Calculated properties

Q: What does r2SCAN meta-GGA give for Li10Zn4O9 (space group P42/nmc)?
A: The rms displacement along one axis at 0 K (Li) is 0.078 Å, the rms displacement along one axis at 0 K (Zn) is 0.042 Å and the rms displacement along one axis at 0 K (O) is 0.055 Å.

Task: estimate the r2SCAN meta-GGA result for SrCaSn (space group Pnma, No. 62).
Answer: rms displacement along one axis at 0 K (Sr) 0.049 Å, rms displacement along one axis at 0 K (Ca) 0.055 Å and rms displacement along one axis at 0 K (Sn) 0.042 Å

Q: What does r2SCAN+U give for Sr3CaMnO6 (space group R-3c, No. 167)?
A: The rms displacement along one axis at 0 K (Sr) is 0.038 Å, the rms displacement along one axis at 0 K (Ca) is 0.044 Å, the rms displacement along one axis at 0 K (Mn) is 0.035 Å and the rms displacement along one axis at 0 K (O) is 0.056 Å.

Q: What does r2SCAN meta-GGA give for Sr3TeO6 (space group P21/c, No. 14)?
A: The rms displacement along one axis at 0 K (Sr) is 0.041 Å, the rms displacement along one axis at 0 K (Te) is 0.028 Å and the rms displacement along one axis at 0 K (O) is 0.061 Å.